{"formula": "LiZn2ScS4", "sg": "P-3m1", "case": "temperature: 300", "xc": "Boltzmann equation in PET-MAD, on a structure that the potential relaxed and DFT didn't", "average lattice thermal conductivity at 300 K from the Boltzmann transport equation with a machine-learned potential [W/mK]": 2.70, "lattice thermal conductivity along the most conductive direction at 300 K from the Boltzmann transport equation with a machine-learned potential [W/mK]": 3.39, "phonon thermal conductivity κph in the direction where it is lowest, from the Boltzmann equation with an ML potential at 300 K [W/mK]": 1.32, "max-to-min anisotropy ratio of the phonon thermal conductivity at 300 K from BTE calculations with a machine-learned force field": 2.58, "mean phonon thermal conductivity κph at 300 K for isotopically pure material (Boltzmann transport, machine-learned force field) [W/mK]": 2.74, "average phonon linewidth as a percentage of frequency at 300 K from a BTE calculation with a machine learning potential (MLP) [%]": 6.5}
{"formula": "Sr3Cu2O4Br2", "sg": "I4/mmm", "xc": "DFT-r2SCAN", "lowest of the three principal plasma energies [eV]": 0.04, "α_sol (flat surface) [%]": 72, "quasi-static Q_LSPR (−ε1/ε2) at 633 nm": 0.00, "R(633 nm) [%]": 11, "luminous transmittance in daylight (10 nm film) [%]": 89}
{"formula": "barium manganese carbonate", "sg": "R-3", "xc": "PBEsol+U+V", "d character of the VBM (PBEsol+U+V) [%]": 6, "mean Hubbard parameter U from linear-response calculations [eV]": 7.19, "linear-response inter-site V averaged over the ligands [eV]": 1.28}
{"formula": "MnBeB", "sg": "Pnma", "xc": "DFT-r2SCAN", "largest atomic magnetic moment [μB]": 2.08, "magnetization [T]": 0.00, "magnitude of the spin polarisation P at the Fermi energy [%]": 0.0, "FM stabilisation energy against the most favourable competing order [meV per magnetic atom]": -22.9}
{"formula": "pyrazine-bridged coordination polymer [Ni(ZrF6)(C4H4N2)2] strained by +0.9%", "xc": "PBE-D4", "pore limiting diameter (PLD) [Å]": 3.05, "magnitude of the Xe adsorption energy [kJ mol⁻¹]": 37.3}
{"formula": "YHg", "sg": "Pm-3m", "xc": "WC", "N(E) within ~0.2 eV of EF [states/eV per atom]": 1.169, "Fermi-surface average of vF [10⁵ m/s]": 3.220}
{"formula": "NiBeB2", "sg": "Amm2", "xc": "DFT-PBE", "enthalpy of formation [eV/atom]": -0.03}
{"formula": "KTlSe", "sg": "P4/nmm", "xc": "DFT-HSE06", "calculated minimum direct band gap [eV]": 2.25}
{"formula": "NaCuTe", "sg": "P4/nmm", "xc": "r2SCAN+rVV10", "enthalpy of formation [eV/atom]": -0.57}
{"formula": "BaIn4", "sg": "I4/mmm", "xc": "DFT-PBEsol", "enthalpy of formation [eV/atom]": -0.40}
{"formula": "ordered Nb0.5Ta0.5Mo", "sg": "Fm-3m", "case": "at the lattice parameters of NbWMo2", "xc": "DFT-PBEsol", "mean nearest-neighbour (NN) spacing [Å]": 2.742, "mean bond length between the Ta site and its 8 nearest neighbours [Å]": 2.742}
{"formula": "SrCo3O6", "sg": "P-31c", "xc": "r2SCAN+U", "ρ [g cm⁻³]": 4.99, "energy above the convex hull of competing phases [meV atom⁻¹]": 11}
{"formula": "RuWN", "sg": "P4/nmm", "xc": "DFT (LDA)", "N(E) within ~0.2 eV of EF [states/eV per atom]": 0.679}
{"formula": "lutetium oxyhydroxide", "sg": "R3m", "xc": "r2SCAN+D4", "ρ [g cm⁻³]": 7.24, "energy above the convex hull of competing phases [meV atom⁻¹]": 83}
{"formula": "trisodium vanadate", "sg": "I-42m", "xc": "DFT-HSE06", "calculated band gap Eg [eV]": 5.60}
{"formula": "AuGaPo2", "sg": "I-42d", "xc": "r2SCAN+rVV10", "ρ [g cm⁻³]": 8.65, "energy above the convex hull of competing phases [meV atom⁻¹]": 111, "cohesive energy per atom [eV/atom]": 2.96, "DOS at the Fermi level [per eV per atom]": 0.02}